NaCdSb (sodium cadmium antimonide) in No. 62 by optB88-vdW => computed gap between filled and empty levels 0.000 eV